Calculated properties

YCoAl2 (Cmcm); PET-OMat-S (machine-learned potential); lowest optical phonon at the zone centre (negative if imaginary) 113.9 cm⁻¹
YCaB₄ (P6/mmm, hexagonal); PET-OMat-S (machine-learned potential); lowest optical phonon at the zone centre (negative if imaginary) 167.4 cm⁻¹
ordered TlSn₀.₅Ge₀.₅Br₃ (P2₁/c, monoclinic), Sn-119 Moessbauer spectrometry; r2SCAN+rVV10; isomer shift against CaSnO3 or SnO2 (Sn) 4.10 mm/s; quadrupole splitting (Sn) -0.09 mm/s; field gradient Vzz (Sn) 1.01 ×10²¹ V/m²; field gradient's asymmetry (Sn) 0.30
Mo2CrIr5 (Amm2); r2SCAN + spin-orbit coupling; magnetic anisotropy energy 1.2 meV per magnetic atom
V₂AgTlO₆ (C2/c, monoclinic); r²SCAN; electrons per atom (filled shells, Tl 6s) 1.9; band centre from the valence band top (filled shells, Tl 6s) -2.82 eV; electrons per atom (filled shells, Tl 6p) 0.5; band centre from the valence band top (filled shells, Tl 6p) -3.64 eV; electrons per atom (filled shells, Ag 4d) 9.8; band centre from the valence band top (filled shells, Ag 4d) -1.20 eV
rock salt CeTe; r2SCAN+rVV10; states at the Fermi level per eV per atom of its element (Ce 5d) 0.85; states at the Fermi level per eV per atom of its element (Ce 4f) 1.01; states at the Fermi level per eV per atom of its element (Te 5s) 0.003; states at the Fermi level per eV per atom of its element (Te 5p) 0.056
Pmmn TaNi3(100) on Pm-3m SrMg(111); r2SCAN+rVV10; work of separation 2.46 J/m²; shortest distance across 2.39 Å
PaP₂O₆F₂ (P3̄m1, trigonal); HSE; sizes of the largest moments within atomic spheres (Pa) 0.81 μB
chalcopyrite GaAgSe₂, Ga_Se center; r2SCAN+rVV10 with HSE06 band edges (remark: further charges may be stable); transition level above valence band (+3/+1) 0.01 eV; transition level below conduction band (+3/+1) 1.43 eV; transition level above valence band (+1/0) 0.75 eV; transition level below conduction band (+1/0) 0.69 eV; transition level above valence band (0/-1) 1.05 eV; transition level below conduction band (0/-1) 0.38 eV
NaFeO2 (Pna21); optB88-vdW; spin moment of Fe 3.21 μB [lab value: ordered moment = 4.2 μB (β, for Fe, 290 K)]
a-CH (atomic ratio C:H = 86:14, mass density 2.165 g cm⁻³); r2SCAN+rVV10 (remark: a learned potential made the glass); Young's modulus 232.958 GPa; mean coordination 3.141; mean bond length 1.438 Å; formation energy 0.422 eV/atom; pressure 3.112 GPa
BiSc₂P (R3̄m, rhombohedral); r²SCAN; mean interband ε2 from 800 to 2500 nm 12
Na2PuF8 (I4/mmm); r2SCAN shifted to the HSE06 gap; refractive index at 589 nm (across c) 1.73; refractive index at 589 nm (along c) 1.79
Al₅GaBa₅ (P6̄m2, hexagonal); r²SCAN; electrons per atom (filled shells, Al 3p) 2.6; band centre from the Fermi level (filled shells, Al 3p) -2.21 eV
BePb₃N₂O (P4/mmm, tetragonal); HSE; energy of formation 0.1 eV per atom
FeB₂O₄ (P1̄, triclinic), (0 0 1) face, outermost layer O, subsurface B; r2SCAN+U; surface energy 0.6 J/m²
ordered BaTe₀.₂S₀.₈ (C2/m, monoclinic), electron transport; r2SCAN + spin-orbit coupling; Seebeck coefficient at 900 K (doping 1e+18 per cm³) -643 μV/K; Seebeck coefficient at 900 K (doping 1e+19 per cm³) -445 μV/K; Seebeck coefficient at 900 K (doping 1e+20 per cm³) -251 μV/K; Seebeck coefficient at 900 K (doping 1e+21 per cm³) -82 μV/K
PuCeO₄ (R3̄m, rhombohedral); r²SCAN; energy above hull 0.0 meV/atom; cohesive energy 6.75 eV/atom; density 9.36 g/cm³; formation energy with spin-orbit coupling -3.646 eV/atom
amorphous Ge37As23Se40; r2SCAN+rVV10 (remark: a learned potential made the glass); harmonic heat capacity (100 K) 0.222 J/(g K); harmonic heat capacity (150 K) 0.269 J/(g K); harmonic heat capacity (200 K) 0.292 J/(g K); harmonic heat capacity (250 K) 0.305 J/(g K); harmonic heat capacity (300 K) 0.312 J/(g K); harmonic heat capacity (400 K) 0.319 J/(g K)
NiSi(001) (Pnma)/Mo₅Si₃(100) (I4/mcm) interface; r2SCAN+rVV10; work of separation 4.19 J/m²; shortest distance across 2.42 Å; contact potential 0.44 eV
MoSrO₄ (P2₁/c, monoclinic), (0 0 1) face, 10.5 Å film; r²SCAN; surface electron affinity 3.2 eV
ScCo4Cu (F-43m); r²SCAN; mean Bader basin volume (Sc) 10.1 Å³; mean Bader basin volume (Co) 13.0 Å³; mean Bader basin volume (Cu) 13.8 Å³
Zn₉Pd₂Y (I4₁/amd, tetragonal); r²SCAN; width of hyperbolic range 0.00 eV; mean interband ε2 from 800 to 2500 nm 53
α-Al₂O₃, Ca_Al-Cuᵢ pair; PBE0 (remark: Ca_Al–Cu_i(+3) may not be converged); transition level above valence band (+3/+2) 0.62 eV
Ga₂Sn₇O₆ (C2/m, monoclinic); r²SCAN; density 6.449 g/cm³; mean distance to the nearest neighbour 2.260 Å; lattice constant a 19.02 Å; lattice constant b 3.330 Å; lattice constant c 8.795 Å; β of the conventional cell 99.53 °
ordered In₀.₇₅Ga₀.₂₅P₀.₅Sb₀.₅ (R3m, rhombohedral), +3.6% biaxial strain in the (0001) plane; GGA-PBEsol; lowest optical phonon at the zone centre (negative if imaginary) 30.73 cm⁻¹
Ti3MnAl2 (Cmmm); r²SCAN; nearest neighbours (Ti–Mn) 2.59 Å; nearest neighbours (Ti–Al) 2.66 Å
Zr₆TeS₁₇ (Pm, monoclinic), carriers: holes; HSE06 with spin-orbit coupling where it matters, at 300 K; density-of-states mass of the holes in HSE06 1.34 mₑ
Sc5TiRu8In2 (P2/m); GGA-PBEsol; lowest optical phonon at the zone centre (negative if imaginary) 91.61 cm⁻¹
Ir₄La₂Ge₃As (P4̄m2, tetragonal); r²SCAN; reflectance (450 nm) 44 %; reflectance (550 nm) 46 %; reflectance (633 nm) 48 %; reflectance (650 nm) 49 %
C₁₀H₁₀AgBF₄N₄S (P2₁2₁2, orthorhombic); r2SCAN+rVV10 shifted to the HSE06 gap; refractive index at 589 nm (along a) 1.75; refractive index at 589 nm (along b) 1.75; refractive index at 589 nm (along c) 1.84
NiZr₃ (Pnma, orthorhombic); r²SCAN; states at the Fermi level 0.78 per eV per atom